DFT results

## Bi1 Co2 Mn4 (No. 63)
r2SCAN with spin-orbit coupling, self-consistent results
MAE per unit volume K in r2SCAN with self-consistent spin-orbit coupling: 0.32 MJ/m³
self-consistent r2SCAN magnetic anisotropy energy per magnetic atom: 0.039 meV